Compound; Symmetry; Functional; Result
orthorhombic Mg-Y-Sc-Ir compound Mg₄YSc₃Ir₂; Amm2, No. 38; HSE; "unit cell volume 432.9 Å³; number of atoms in the cell 20"
cubic La₄Po₃Te; Pm3̄m, No. 221; r²SCAN; unit cell volume (Z = 1) 288.7 Å³
monoclinic GeMgO₈P₂; C2/m, No. 12; r²SCAN; unit cell volume (Z = 2) 251.0 Å³
tetragonal Ti-Co-Al compound TiCo₄Al₃; I4/mmm, No. 139; r²SCAN; unit cell volume (Z = 2) 189.6 Å³
orthorhombic barium ruthenium cobalt oxide Ba₄RuCoO₈; Cmmm, No. 65; PBE+U; unit cell volume (28 atoms) 442.1 Å³
trigonal rubidium titanium fluoride Rb₂TiF₆; P3̄m1, No. 164; r²SCAN+U+rVV10; unit cell volume (Z = 1) 139.5 Å³
Al8Hf3N12; P31m; r²SCAN; "unit cell volume (Z = 1) 264.0 Å³; volume per atom 11.48 Å³"
cubic Hf-Ti-Mn-Ru compound HfTiMnRu; F4̄3m, No. 216; MACE-MPA-0 (machine-learned potential); "unit cell volume 245.4 Å³; number of atoms in the cell 16"
trigonal BBa₂BrO₃; P321, No. 150; GGA-PBEsol; "unit cell volume 169.2 Å³; number of atoms in the cell 7"
trigonal sodium aluminum telluride NaAlTe₂; P3m1, No. 156; GGA-PBEsol; "unit cell volume 137.2 Å³; number of atoms in the cell 4"
CuZn2AlS4; I-4; r²SCAN; unit cell volume (16 atoms) 303.0 Å³
trigonal O₈SiTi₃; P3m1, No. 156; r²SCAN; unit cell volume (Z = 1) 267.9 Å³